DFT results

| Compound | Space group | Theory | Remark | Result | measured |
|---|---|---|---|---|---|
| tetragonal Ni2VMg | P4/mmm, tetragonal | r2SCAN meta-GGA | - | energy above the ground-state hull 72 meV atom⁻¹; cohesive energy per atom 4.04 eV/atom; electronic density of states at the Fermi level N(E_F) 0.63 per eV per atom; γ_bare 5.96 mJ/(mol K²); theoretical density 6.01 g/cm³ | - |
| PtAl (Al → Ga substitution at 1 of 12 Al sites) | - | r2SCAN meta-GGA | - | relative formation volume -7.62 %; ΔH_f -1.08 eV/atom; E(compound) − E(competing phases) 0.00025 eV/atom | - |
| a-GeSiS (atomic ratio Ge:Si:S = 25:39:36) | - | r²SCAN+rVV10 | a learned potential made the glass | phonon contribution to the entropy at 300 K 3.18 k_B per atom; energy of zero-point motion 49.0 meV atom⁻¹ | - |
| hexagonal ordered Hf0.5Ti0.5P | P-6m2, hexagonal | r2SCAN meta-GGA | - | energy above the ground-state hull 8 meV atom⁻¹; cohesive energy per atom 5.82 eV/atom; electronic density of states at the Fermi level N(E_F) 0.34 per eV per atom; γ_bare 1.62 mJ/(mol K²); theoretical density 7.15 g/cm³; SOC-corrected formation energy -1.367 eV/atom | - |
| orthorhombic Sn2CaSb2 | Cmcm, orthorhombic | r²SCAN+rVV10 | - | energy above the ground-state hull 135 meV atom⁻¹; cohesive energy per atom 3.28 eV/atom; electronic density of states at the Fermi level N(E_F) 0.32 per eV per atom; γ_bare 3.70 mJ/(mol K²); theoretical density 6.16 g/cm³; SOC-corrected formation energy -0.329 eV/atom | - |
| hexagonal AuCaAs | P63/mmc, hexagonal | r2SCAN meta-GGA | - | vibrational entropy S_vib at T = 50 K 22.5 J/(mol K); vibrational entropy S_vib at T = 100 K 54.6 J/(mol K); vibrational entropy S_vib at T = 200 K 99.0 J/(mol K); vibrational entropy S_vib at T = 298 K 127.5 J/(mol K); vibrational entropy S_vib at T = 600 K 178.8 J/(mol K); vibrational entropy S_vib at T = 1000 K 216.9 J/(mol K) | - |
| InCr2F6 | C2 | r²SCAN+U | - | vibrational entropy S_vib at T = 50 K 39.6 J/(mol K); vibrational entropy S_vib at T = 100 K 94.5 J/(mol K); vibrational entropy S_vib at T = 200 K 188.1 J/(mol K); vibrational entropy S_vib at T = 298 K 259.2 J/(mol K); vibrational entropy S_vib at T = 600 K 403.2 J/(mol K); vibrational entropy S_vib at T = 1000 K 514.8 J/(mol K) | - |
| tetragonal In2SrBa2 | P4/mbm, tetragonal | r2SCAN meta-GGA | - | energy above the ground-state hull 60 meV atom⁻¹; cohesive energy per atom 2.57 eV/atom; electronic density of states at the Fermi level N(E_F) 0.87 per eV per atom; γ_bare 10.20 mJ/(mol K²); theoretical density 4.51 g/cm³ | - |
| chalcopyrite CuBS2 | - | PET-OMAD-S (machine-learned potential) | - | lowest Γ-point phonon frequency excluding acoustic modes (imaginary reported as negative) 102.3 cm^-1; mean linear expansion coefficient α at 300 K 6.981 10⁻⁶/K; Grüneisen γ(300 K) 1.084; constant-pressure heat capacity at 300 K 78.44 J/(mol K); entropy at 298.15 K 81.72 J/(mol K) | - |
| Co4CN | Fdd2 | PBEsol+DMFT | - | electronic specific-heat coefficient γ 18.552 mJ/(mol K²) | - |
| orthorhombic Zn5Pd6Rh | Cmmm, orthorhombic | r2SCAN meta-GGA | - | energy above the ground-state hull 63 meV atom⁻¹; cohesive energy per atom 3.58 eV/atom; electronic density of states at the Fermi level N(E_F) 0.42 per eV per atom; γ_bare 12.0 mJ/(mol K²); theoretical density 10.49 g/cm³ | - |
| hexagonal V6YGe6 | P6/mmm, hexagonal | r2SCAN meta-GGA | - | energy above the ground-state hull 0.0 meV atom⁻¹; cohesive energy per atom 4.73 eV/atom; electronic density of states at the Fermi level N(E_F) 0.28 per eV per atom; γ_bare 8.6 mJ/(mol K²); theoretical density 6.92 g/cm³ | - |
| rhombohedral Ga2Co15Nd2 | R-3m, rhombohedral | r2SCAN meta-GGA | - | energy above the ground-state hull 105 meV atom⁻¹; electronic density of states at the Fermi level N(E_F) 0.65 per eV per atom; γ_bare 29.3 mJ/(mol K²); theoretical density 8.68 g/cm³; non-4f contribution to the total magnetic moment 23.85 μB per formula unit | - |
| monoclinic Ti2MgSe4 | C2/m, monoclinic | r2SCAN meta-GGA | - | energy above the ground-state hull 12 meV atom⁻¹; cohesive energy per atom 4.41 eV/atom; electronic density of states at the Fermi level N(E_F) 0.24 per eV per atom; γ_bare 3.99 mJ/(mol K²); theoretical density 4.90 g/cm³ | - |
| orthorhombic Zn3AgRh2 | Cmmm, orthorhombic | PBEsol+DMFT | - | electronic specific-heat coefficient γ 2.148 mJ/(mol K²) | - |
| orthorhombic IrV | Cmcm, orthorhombic | r2SCAN meta-GGA | - | energy above the ground-state hull 12 meV atom⁻¹; cohesive energy per atom 6.49 eV/atom; electronic density of states at the Fermi level N(E_F) 0.34 per eV per atom; γ_bare 1.60 mJ/(mol K²); theoretical density 14.77 g/cm³; SOC-corrected formation energy -0.589 eV/atom | - |
| tetragonal Ni2ZrLa | P4/mmm, tetragonal | r2SCAN meta-GGA | - | energy above the ground-state hull 84 meV atom⁻¹; cohesive energy per atom 5.01 eV/atom; electronic density of states at the Fermi level N(E_F) 0.88 per eV per atom; γ_bare 8.32 mJ/(mol K²); theoretical density 7.59 g/cm³ | - |
| tetragonal Ir4Nb3Mg | P4/mmm, tetragonal | r2SCAN meta-GGA | - | energy above the ground-state hull 37 meV atom⁻¹; cohesive energy per atom 6.74 eV/atom; electronic density of states at the Fermi level N(E_F) 0.82 per eV per atom; γ_bare 15.52 mJ/(mol K²); theoretical density 14.19 g/cm³; SOC-corrected formation energy -0.543 eV/atom | - |
| trigonal Al2SrH2 | P-3m1, trigonal | r2SCAN meta-GGA | - | energy above the ground-state hull 29 meV atom⁻¹; cohesive energy per atom 3.10 eV/atom; electronic density of states at the Fermi level N(E_F) 0.05 per eV per atom; γ_bare 0.55 mJ/(mol K²); theoretical density 2.82 g/cm³ | - |
| tetragonal Co2CaGe2 | I4/mmm, tetragonal | r2SCAN meta-GGA | - | energy above the ground-state hull 0.0 meV atom⁻¹; cohesive energy per atom 4.26 eV/atom; electronic density of states at the Fermi level N(E_F) 0.35 per eV per atom; γ_bare 4.10 mJ/(mol K²); theoretical density 6.29 g/cm³ | - |
| orthorhombic ZrScSe2 | Imm2, orthorhombic | r2SCAN meta-GGA | - | energy above the ground-state hull 80 meV atom⁻¹; cohesive energy per atom 5.31 eV/atom; electronic density of states at the Fermi level N(E_F) 0.33 per eV per atom; γ_bare 3.16 mJ/(mol K²); theoretical density 6.00 g/cm³ | - |
| CaTi2Ga4 | I4/mmm | PBEsol+DMFT | - | electronic specific-heat coefficient γ 20.300 mJ/(mol K²) | - |
| Hf3O | R32 | r2SCAN meta-GGA | - | energy above the ground-state hull 8 meV atom⁻¹; cohesive energy per atom 6.94 eV/atom; electronic density of states at the Fermi level N(E_F) 0.29 per eV per atom; γ_bare 2.76 mJ/(mol K²); theoretical density 13.37 g/cm³; SOC-corrected formation energy -1.456 eV/atom | - |
| tetragonal PbNiRhPrSb | P4/nmm, tetragonal | PBEsol+DMFT | - | electronic specific-heat coefficient γ 8.900 mJ/(mol K²) | - |
| cubic Ir4WMo3Zr4Hf4 | P-43m, cubic | PBEsol+DMFT | - | electronic specific-heat coefficient γ 32.30 mJ/(mol K²) | - |
| tetragonal CdBeGe2P4 | I-4, tetragonal | r2SCAN meta-GGA | - | C_v(50 K) 36.0 J/(mol K); C_v(100 K) 80.8 J/(mol K); C_v(200 K) 142.4 J/(mol K); C_v(298 K) 168.8 J/(mol K); C_v(600 K) 191.2 J/(mol K); C_v(1000 K) 196.0 J/(mol K) | - |
| Ag2SiS3 | P21/c | r2SCAN meta-GGA | - | vibrational entropy S_vib at T = 50 K 43.8 J/(mol K); vibrational entropy S_vib at T = 100 K 91.8 J/(mol K); vibrational entropy S_vib at T = 200 K 163.2 J/(mol K); vibrational entropy S_vib at T = 298 K 213.6 J/(mol K); vibrational entropy S_vib at T = 600 K 311.4 J/(mol K); vibrational entropy S_vib at T = 1000 K 385.8 J/(mol K) | - |
| tetragonal CuPdLaP2 | I-4m2, tetragonal | r2SCAN meta-GGA | - | energy above the ground-state hull 42 meV atom⁻¹; cohesive energy per atom 4.67 eV/atom; electronic density of states at the Fermi level N(E_F) 0.33 per eV per atom; γ_bare 3.85 mJ/(mol K²); theoretical density 7.20 g/cm³ | - |
| tetragonal Zn6AuCo | P4/mmm, tetragonal | r2SCAN meta-GGA | - | energy above the ground-state hull 65 meV atom⁻¹; cohesive energy per atom 2.18 eV/atom; electronic density of states at the Fermi level N(E_F) 0.24 per eV per atom; γ_bare 4.48 mJ/(mol K²); theoretical density 9.74 g/cm³; SOC-corrected formation energy -0.063 eV/atom | - |
| monoclinic GaAu2Sr2 | C2/c, monoclinic | r2SCAN meta-GGA | - | energy above the ground-state hull 67 meV atom⁻¹; cohesive energy per atom 3.35 eV/atom; electronic density of states at the Fermi level N(E_F) 0.64 per eV per atom; γ_bare 7.55 mJ/(mol K²); theoretical density 8.19 g/cm³; SOC-corrected formation energy -0.704 eV/atom | - |
| rhombohedral AgCr6Se8 | R-3, rhombohedral | PBEsol+DMFT | - | electronic specific-heat coefficient γ 43.42 mJ/(mol K²) | - |
| orthorhombic ordered Ta0.5Nb0.5 | Cmmm, orthorhombic | PBEsol+DMFT | - | electronic specific-heat coefficient γ 3.375 mJ/(mol K²) | Ta0.5Nb0.5 (alloy, Im-3m): Sommerfeld coefficient = 6.3 mJ/(mol K²) |